DFT results

According to HSE06 hybrid DFT, HfZr₂Pt₂NiAl₃ (Imm2) (remark: doubtful: it includes the strain energy of another functional's geometry) has an energy relative to the ordered Amm2 structure of -10.29 meV atom⁻¹.